Crystal  Symmetry  Method  Remark  Result
orthorhombic La5Ni2Ga3  Cmcm, #63  r²SCAN  -  unit cell volume (Z = 4) 996.0 Å³; volume per atom 24.90 Å³
Sr2YMn2O7  P21/m  r²SCAN+U  -  unit cell volume 291.6 Å³; number of atoms in the cell 24; volume per atom 12.15 Å³
trigonal Mg2CdZnO4  P3m1, #156  MACE-MPA-0 (machine-learned potential)  -  unit cell volume 106.6 Å³; number of formula units Z 1
cubic barium nickelate  Pm-3m, #221  r²SCAN  -  unit cell volume 60.05 Å³; number of formula units Z 1; volume per atom 12.01 Å³
tetragonal Mg8Sn7GeAs16  I-4, #82  HSEsol  -  unit cell volume 1706 Å³; number of formula units Z 2
half-Heusler TiNiSb  -  GGA-PBE  -  unit cell volume (Z = 4) 211.0 Å³
Cd3STe2  P3m1  Stillinger-Weber (force field)  -  unit cell volume 184.3 Å³; number of formula units Z 1
tetragonal Ti2Ru3RhAl2  P4/mmm, #123  PET-OMAD-S (machine-learned potential)  -  unit cell volume (Z = 1) 108.9 Å³
hexagonal Sr2Ca2Ni3F14  P-62m, #189  PBE+U  -  unit cell volume (Z = 1) 276.2 Å³
PdAuSn  R3m  GGA-PBEsol  -  unit cell volume (hexagonal axes) 180.7 Å³; number of formula units Z 3
NbPtSi  Imma  MACE-MPA-0 (machine-learned potential)  -  unit cell volume 178.6 Å³; number of formula units Z 4; volume per atom 14.89 Å³
monoclinic Ga5P4As  Cm, #8  PET-MAD-S 1.6 (machine-learned potential)  -  unit cell volume 414.3 Å³; number of formula units Z 2
HfSiC2  Cm  GGA-PBEsol  -  unit cell volume (32 atoms) 417.8 Å³
tetragonal Cd3WN4  I-42m, #121  PET-OMAD-S (machine-learned potential)  -  unit cell volume 240.6 Å³; number of atoms in the cell 16; volume per atom 15.04 Å³
tetragonal HfTiN  P4/nmm, #129  LAK  -  unit cell volume (6 atoms) 83.63 Å³
BaSrSi4  P2/m  LDA  -  unit cell volume 140.1 Å³; number of formula units Z 1
rhombohedral NiAl2GeO6  R3, #146  r²SCAN+U  -  unit cell volume (hexagonal axes, 30 atoms) 270.3 Å³; volume per atom 9.010 Å³
La8GeAs5  I-4  r²SCAN+rVV10  -  unit cell volume 780.9 Å³; number of atoms in the cell 28; volume per atom 27.89 Å³
LiAt  Fm-3m  r²SCAN+rVV10  -  unit cell volume (Z = 4) 234.8 Å³
tetragonal Y3IrZn2  P4/mmm, #123  r²SCAN+D3(BJ)-ATM  -  unit cell volume 128.7 Å³; number of atoms in the cell 6
rhombohedral cobalt tellurite  R-3, #148  r²SCAN+U+rVV10  -  unit cell volume (hexagonal axes) 437.7 Å³; number of formula units Z 6; volume per atom 14.59 Å³
NaSnP  R3m  r²SCAN+rVV10  -  unit cell volume (hexagonal axes, Z = 3) 227.9 Å³
In(OH)3  R-3  PBE0  -  unit cell volume (hexagonal axes, 84 atoms) 763.6 Å³
hexagonal Pt6GeSi2  P-6, #174  PET-MAD-S 1.6 (machine-learned potential)  -  unit cell volume 134.1 Å³; number of atoms in the cell 9; volume per atom 14.90 Å³
hexagonal Zr2Te  P6_3/mmc, #194  r²SCAN  -  unit cell volume 147.4 Å³; number of atoms in the cell 6
monoclinic Li3Co2ZnO6  C2/m, #12  SevenNet-0 (machine-learned potential)  -  unit cell volume 209.1 Å³; number of formula units Z 2; volume per atom 8.714 Å³
Sn5SSe5Te4  P3m1  r²SCAN+D3(BJ)  -  unit cell volume 425.1 Å³; number of formula units Z 1
tetragonal Fe2CoSi  I4/mmm, #139  r²SCAN  doubtful  unit cell volume 89.34 Å³; number of formula units Z 2
monoclinic Li4GdUO6  C2, #5  r²SCAN+U  -  unit cell volume 279.6 Å³; number of atoms in the cell 24; volume per atom 11.65 Å³
monoclinic Rb2CaSn2Se4  C2/m, #12  GGA-PBEsol  -  unit cell volume (18 atoms) 557.7 Å³
fluorite-type radium fluoride  -  r²SCAN+rVV10  -  unit cell volume 256.7 Å³; number of atoms in the cell 12
monoclinic Li2AlIrO4  P2/m, #10  N12  -  unit cell volume (8 atoms) 70.23 Å³; volume per atom 8.779 Å³